r2SCAN+U run on MgFeRhO4 (space group P4_122, No. 91), at 300 K finished: intragranular κ_lat along the a axis (grain size 100 nm) = 9.5 W/(m·K), intragranular κ_lat along the b axis (grain size 100 nm) = 9.5 W/(m·K), c-axis κph within one 100 nm crystallite = 10 W/(m·K)
r2SCAN+rVV10 run on Tl3PbIn3Br8 (space group R-3m, No. 166) finished: m*_DOS (electrons) = 0.30 mₑ, effective DOS Nc (T = 300 K) = 4.1e+18 per cm³, energy offset of the second conduction band from the first = 0.15 eV, mh* = 0.41 mₑ, valence-band density-of-states effective mass = 0.75 mₑ, Nv at room temperature = 1.6e+19 per cm³
r2SCAN with HSE06 band edges run on PbTi3O7 (space group P21/m), interstitial O (remark: further charges may be stable) finished: emission bandwidth at room temperature for electron capture by a center of charge 0 = 0.61 eV
DFT-r2SCAN run on Ag5Ga3 (space group Pmm2) finished: dNN(Ag–Ga) = 2.82 Å, shortest Ag–Ag distance = 2.87 Å
DFT-r2SCAN run on BaMg2CoH8 (space group P-3m1, No. 164) finished: magnitude of the Mg quadrupole coupling constant = 4.88 MHz, highest nuclear quadrupole resonance frequency of magnesium = 1.46 MHz, main component Vzz of the EFG tensor at Co = -2.26 ×10²¹ V/m², electric field gradient asymmetry η at the cobalt nucleus = 0.00, magnitude of the Co quadrupole coupling constant = 22.9 MHz, highest nuclear quadrupole resonance frequency of cobalt = 4.91 MHz
DFT-r2SCAN run on Ag2Cu2TeO6 (space group C2/m, No. 12) finished: net magnetization = 0.00 Bohr magnetons per atom
DFT-r2SCAN run on Ca2Cu3Ge5 (space group Ibam, No. 72) finished: average Bader volume of Ca = 13.8 Å^3, average Bader volume of Cu = 15.7 Å^3, average Bader volume of Ge = 20.9 Å^3
r2SCAN+U run on ScMoO4 (space group Pbcn, No. 60) finished: E_hull = 37 meV per atom, crystallographic density Dx = 4.92 g/cc
DFT-r2SCAN run on KTe3O6F (space group R-3) finished: compression modulus = 34 GPa
DFT-r2SCAN run on Sr2AuAl (space group P2_1/m, No. 11) finished: compression modulus = 35 GPa
DFT-r2SCAN run on NiIrZn2 (space group P4/mmm) finished: 3d-projected local density of states at the Fermi level per eV per nickel atom = 0.48, 5d-projected local density of states at the Fermi level per eV per iridium atom = 0.38, 3d-projected local density of states at the Fermi level per eV per zinc atom = 0.015
DFT-r2SCAN run on CuZnP (space group C2, No. 5) finished: calculated band gap = 0.00 eV
DFT-PBEsol run on ScNb3O (space group P4/mmm, No. 123) finished: average volume per atom = 15.5 Å^3/atom
DFT-r2SCAN run on Ba6Ag5Bi (space group Immm, No. 71) finished: 450 nm reflectance = 45 %, 550 nm reflectance = 37 %, 633 nm reflectance = 42 %, 650 nm reflectance = 43 %
DFT-r2SCAN run on Rh4SnV3O16 (space group Pmm2, No. 25) finished: crystallographic density Dx = 6.24 g/cc, energy above the convex hull of competing phases = 49 meV per atom, crystal binding energy relative to isolated atoms = 5.22 eV/atom, density of states at the Fermi energy = 0.03 per eV per atom
DFT-r2SCAN run on LuInN2 (space group P3m1, No. 156), temperature: 300 finished: r2SCAN Boltzmann-transport lattice thermal conductivity κl along the best-conducting direction at room temperature = 21.99 W/(m·K), isotopically pure average lattice thermal conductivity at room temperature (r2SCAN, BTE) = 19.19 W/(m·K), 4-phonon to total scattering rate ratio τ_4ph⁻¹/τ_tot⁻¹ for heat-carrying modes at room temperature (r2SCAN) = 7 %, r2SCAN BTE mean free path Λ50 at 50% thermal conductivity accumulation at room temperature = 39.8 nm, κL along a at room temperature (BTE, r2SCAN) = 21.99 W/(m·K), lattice thermal cond. κ_latt ∥ b (T = 300 K, r2SCAN, Boltzmann eq.) = 21.99 W/(m·K)
DFT-PBEsol run on Ga2BAs2Sb (space group Imm2, No. 44) finished: electron effective mass m* = 0.16 mₑ
r2SCAN+rVV10 run on C5H13NO (space group P21/c) finished: N 2p orbital occupancy per atom = 4.1, centre of gravity of the occupied N 2p states with respect to the top of the valence band = -3.87 eV
r2SCAN+rVV10 run on RbAuTe (space group Pmma, No. 51) finished: elastic tensor component C11 = 34.4 GPa, elastic tensor component C12 = 11.0 GPa, elastic tensor component C13 = 19.3 GPa, elastic tensor component C22 = 26.1 GPa, elastic tensor component C23 = 10.7 GPa, elastic tensor component C33 = 31.3 GPa
r2SCAN shifted to the HSE06 gap run on Li3TbDy2Se6 (space group C2/m, No. 12) finished: refractive index at 589 nm normal to the ab plane = 2.54, index of refraction along a at a wavelength of 589 nm = 2.70, refractive index along the b axis at 589 nm = 2.70
r2SCAN+rVV10 with HSE06 band edges run on AgBiP2Se6 (space group R-3, No. 148) finished: p-type limit of EF − EV = -0.06 eV
HSE06 + SOC run on Y3ScS6 (space group P2_1/m, No. 11) finished: intrinsic conductivity per unit relaxation time (σ/τ) at T = 900 K = 5.7e-05 ×10¹⁸ per Ω m s
r2SCAN+rVV10 and r2SCAN run on Ba5Bi2O2 (space group P4/mmm, No. 123) finished: average electronic permittivity εel = 8.39
DFT-HSE06 run on CaBi4Cu3O12 (space group Im-3) finished: largest magnitude of the magnetisation integrated over one Cu-centred atomic sphere = 0.69 μ_B